Q: What does DFT-PBEsol give for Nb3Cu (No. 65)?
A: The lowest optical phonon at the zone centre (negative if imaginary) is 89.53 cm⁻¹, the mean linear thermal expansion coefficient at 300 K is 8.565 10⁻⁶/K, the mean Grüneisen parameter at 300 K is 1.803, the heat capacity at constant pressure at 300 K is 97.84 J/(mol K) and the entropy at 298.15 K is 132.40 J/(mol K).